Calculated properties

Q: What does DFT (PBE) give for tetragonal ScTiAl₄Si₂ (P-4m2) (non-spin-polarized)?
A: The formation enthalpy is -0.40 eV/atom.

Task: estimate the DFT (PBEsol) result for trigonal InAlPSb (P3m1).
Answer: formation enthalpy -0.18 eV/atom

Q: What does r2SCAN+D4 give for orthorhombic SiH₃Cl (Cmc2₁)?
A: The formation enthalpy is -0.38 eV/atom.

Task: estimate the DFT (r2SCAN) result for triclinic Ge₄P₃H₇ (P1).
Answer: formation enthalpy 0.00 eV/atom

In the lab, SnCl2 (Pnma) shows a formation enthalpy of -325 kJ/mol (298 K).
Q: What does r2SCAN+rVV10 give for SnCl2 (R-3)?
A: The formation enthalpy is -1.15 eV/atom.

Q: What does DFT (PBEsol) give for Ag2HfCl6 (P-31m)?
A: The formation enthalpy is -1.23 eV/atom.

Q: What does r2SCAN+rVV10 give for CoPt3Sn2Se12 (C2/m) (no spin)?
A: The formation enthalpy is -0.41 eV/atom.

Q: What does r2SCAN+rVV10 give for monoclinic SrBrCl₃ (P2₁/m) (non-spin-polarized)?
A: The formation enthalpy is -1.74 eV/atom.